formula & symmetry & theory & result \\
\hline
manganese aluminum fluoride (MnAlF$_{7}$) & #20 & r2SCAN+U & cell volume (36 atoms) 386.6 Å³ \\
strontium tin oxide (Sr$_{4}$SnO$_{5}$) & #14 & DFT-r2SCAN & unit cell volume 1379 Å³; number of atoms in the cell 80; volume per atom 17.24 Å³ \\
titanium iridium bismuth arsenide (Ti$_{2}$Ir$_{2}$BiAs) & #6 & DFT-r2SCAN & cell volume 451.9 Å³; number of formula units Z 4; volume per atom 18.83 Å³ \\
CdTa2O6 & P42/mnm & DFT-PBEsol & unit cell volume (18 atoms) 223.6 Å³ \\
Co-Cu-Pt compound Co$_{3}$Cu$_{4}$Pt & #156 & SevenNet-0 (machine-learned potential) & cell volume V (Z = 1) 97.34 Å³ \\
zinc lead sulfide (ZnPbS$_{2}$) & #123 & DFT-PBEsol & unit cell volume 84.41 Å³; number of atoms in the cell 4; volume per atom 21.10 Å³ \\
antiperovskite SrPt$_{3}$P & - & DFT-r2SCAN & volume of the conventional unit cell 184.3 Å³; number of atoms in the cell 10; volume per atom 18.43 Å³ \\
SnGeSi2O8 & Immm & DFT-r2SCAN & unit-cell volume 221.6 Å³; number of atoms in the cell 24; volume per atom 9.234 Å³ \\
zirconium titanium nitride (Zr$_{2}$TiN) & #71 & DFT-PBEsol & unit cell volume (Z = 2) 131.6 Å³ \\
Sr-Cu-Al compound SrCu$_{2}$Al & #194 & WC & unit cell volume (8 atoms) 164.7 Å³; volume per atom 20.58 Å³ \\
Ni4In7Sb & R3m & CHGNet 0.3.0 (machine-learned potential) & unit-cell volume (hexagonal axes) 718.8 Å³; number of formula units Z 3; volume per atom 19.97 Å³ \\
Ca$_{2}$YSbO$_{6}$ & #12 & r2SCANh & unit-cell volume 263.8 Å³; number of formula units Z 2 \\
V-Mo-W compound V$_{9}$MoW & #8 & vdW-DF3-opt2 & unit-cell volume (Z = 2) 298.3 Å³ \\
copper platinum sulfide (CuPtS$_{2}$) & #12 & r2SCAN+rVV10 & unit cell volume (Z = 4) 277.8 Å³ \\
ordered Ti$_{0.75}$Hf$_{0.25}$ & #194 & MS-PBEl & volume of the conventional unit cell 148.3 Å³; number of atoms in the cell 8; volume per atom 18.54 Å³ \\
lithium gold chloride (Li$_{2}$AuCl$_{3}$) & #166 & r2SCAN+rVV10 & cell volume V (hexagonal axes, Z = 6) 689.4 Å³ \\